| compound | symmetry | method | remark | result |
|---|---|---|---|---|
| spinel tricobalt tetraselenide | Fd-3m, no. 227 | r²SCAN | - | conventional cell volume 995.1 Å³; number of formula units Z 8; volume per atom 17.77 Å³ |
| tetragonal KGaTe2 | I-42d, no. 122 | HSE | - | cell volume V (16 atoms) 590.1 Å³; volume per atom 36.88 Å³ |
| alpha-strontium pyrovanadate | - | r²SCAN | - | conventional cell volume 639.8 Å³; number of atoms in the cell 44 |
| orthorhombic SnSi2 | Imm2, no. 44 | GGA-PBEsol | - | unit-cell volume 292.6 Å³; number of atoms in the cell 12 |
| tetragonal NpSb (neptunium antimonide) | P4/mmm, no. 123 | HSE | doubtful: it relaxed to a cell whose proportions differ from the given one's by over 8% | cell volume V 55.95 Å³; number of atoms in the cell 2 |
| tetragonal Fe5PtPdNi3 | P4mm, no. 99 | PET-OMat-S (machine-learned potential) | - | unit-cell volume (Z = 1) 122.0 Å³; volume per atom 12.20 Å³ |
| orthorhombic Ba3ZnAlSn2 | Imm2, no. 44 | r²SCAN | - | unit cell volume 499.5 Å³; number of atoms in the cell 14; volume per atom 35.68 Å³ |
| rhombohedral Li2HgB2 | R-3m, no. 166 | r²SCAN | - | unit-cell volume (hexagonal axes) 194.2 Å³; number of atoms in the cell 15; volume per atom 12.95 Å³ |
| cubic TiNb2Mo | Fm-3m, no. 225 | OFR2 | - | volume of the unit cell 266.7 Å³; number of atoms in the cell 16; volume per atom 16.67 Å³ |
| inverse spinel magnesium ferrite | Imma, no. 74 | rVV10 | - | unit cell volume 297.4 Å³; number of atoms in the cell 28 |
| tetragonal La3AsS2 | I4/mmm, no. 139 | r²SCAN | - | unit cell volume 323.8 Å³; number of atoms in the cell 12; volume per atom 26.98 Å³ |
| GdCo5 | P6/mmm | r²SCAN | - | unit-cell volume 83.16 Å³; number of formula units Z 1 |
| tetragonal BaPdAlSi2 | I4mm, no. 107 | optB88-vdW | - | unit cell volume (Z = 2) 213.6 Å³; volume per atom 21.36 Å³ |
| Si3B2C4S | I-4m2 | r²SCAN | - | volume of the conventional unit cell (20 atoms) 195.0 Å³ |
| monoclinic ScCu2InO4 | C2/m, no. 12 | r²SCAN | - | unit cell volume 213.3 Å³; number of atoms in the cell 16 |
| monoclinic LiHg2AlO4 | P2/c, no. 13 | r²SCAN | - | cell volume V (16 atoms) 226.6 Å³ |